When Zn<sub>4</sub>Se<sub>3</sub>O (P-43m) is calculated with rSCAN (remark: doubtful: it includes the strain energy of another functional's geometry), the excess enthalpy over a mechanical mixture of F-43m ZnSe and F-43m ZnO is 120.5 meV atom⁻¹.